compound; space group; method; remark; result
thenardite (Na2SO4); Fddd; DFT-r2SCAN; -; unit cell volume (Z = 8) 698.9 Å³
LuPb; Cmcm; PET-MAD-S 1.6 (machine-learned potential); -; "unit cell volume 217.6 Å³; number of atoms in the cell 8; volume per atom 27.20 Å³"
VMo3S7; R3; DFT-r2SCAN; -; unit cell volume (hexagonal axes, Z = 6) 1206 Å³
Hg4STe3; P3m1; Stillinger-Weber (force field); -; "unit cell volume 250.2 Å³; number of atoms in the cell 8"
Nb2VN3; P-62m; DFT-r2SCAN; -; unit cell volume (Z = 1) 65.28 Å³
Ga3Al2N3Sb2; Cm; DFT-r2SCAN; -; "unit cell volume 350.5 Å³; number of formula units Z 2"
MgV2O6; Amm2; DFT-PBE; -; unit cell volume (Z = 2) 277.2 Å³
GeSb3; R-3m; SOGGA; doubtful: it relaxed to a cell whose proportions differ from the given one's by over 8%; unit cell volume (hexagonal axes, Z = 6) 625.1 Å³
TiTaCo3Ir; R3m; PET-OMat-S (machine-learned potential); -; "unit cell volume (hexagonal axes, Z = 3) 239.7 Å³; volume per atom 13.32 Å³"
ZnLuAlTe4; I-4; DFT-r2SCAN; -; unit cell volume (Z = 2) 486.1 Å³
CaGaSi; I4_1md; DFT-r2SCAN; -; unit cell volume (Z = 4) 253.2 Å³
alpha-As2Te3; C2/m; PBEsol+D3; -; "unit cell volume 529.0 Å³; number of formula units Z 4"
KTaO3; Pm-3m; DFT-PBEsol; -; "unit cell volume (5 atoms) 63.30 Å³; volume per atom 12.66 Å³"
SnMoS4; P-6m2; rev-vdW-DF2; -; "unit cell volume 119.9 Å³; number of atoms in the cell 6"
La3Mg; Imm2; DFT-r2SCAN; -; "unit cell volume 274.0 Å³; number of atoms in the cell 8; volume per atom 34.25 Å³"
CFN; Pmmn; HSE06+D3; -; "unit cell volume 108.3 Å³; number of atoms in the cell 6; volume per atom 18.05 Å³"
Na5LuO4; C2; DFT-r2SCAN; -; "unit cell volume (Z = 4) 610.8 Å³; volume per atom 15.27 Å³"
Sc2RuSi2; C2/m; DFT-r2SCAN; -; unit cell volume (Z = 4) 343.0 Å³
Cs2NaI7; I4/mmm; r²SCAN+rVV10; -; "unit cell volume 958.4 Å³; number of atoms in the cell 20"
UZr2Se6; P-31m; r²SCAN+rVV10; -; "unit cell volume (Z = 1) 246.1 Å³; volume per atom 27.34 Å³"
PdF2; Im-3m; DFT-r2SCAN; -; "unit cell volume (Z = 12) 604.4 Å³; volume per atom 16.79 Å³"
RbCeTe2; R-3m; r²SCAN+rVV10; -; unit cell volume (hexagonal axes, Z = 3) 476.9 Å³
AlBAs2; P-3m1; DFT (LDA); -; unit cell volume (Z = 2) 140.8 Å³
VTiAs2; Pmc2_1; MACE-MPA-0 (machine-learned potential); -; "unit cell volume 130.0 Å³; number of atoms in the cell 8"
RaAgPoF; P4/nmm; DFT-HSE06; -; unit cell volume (8 atoms) 222.7 Å³
ScIn2YN4; R3m; MACE-MPA-0 (machine-learned potential); -; unit cell volume (hexagonal axes, 24 atoms) 316.3 Å³
SnPbSi3Ge5; P1; PET-OMat-S (machine-learned potential); -; "unit cell volume 252.0 Å³; number of atoms in the cell 10; volume per atom 25.20 Å³"
Mg2Zn6Se3STe4; Fmm2; DFT-r2SCAN; -; "unit cell volume 1669 Å³; number of formula units Z 4"
AlSe; C2/m; r²SCAN+rVV10; -; unit cell volume (8 atoms) 209.4 Å³
FePt2Ni; I4/mmm; EAM (force field); -; "unit cell volume (Z = 2) 101.7 Å³; volume per atom 12.71 Å³"
Ca2LaO3; P-3m1; DFT-HSE06; -; "unit cell volume 89.03 Å³; number of atoms in the cell 6"
ZrSi2O6; C2; DFT-PBEsol; -; unit cell volume (Z = 2) 282.5 Å³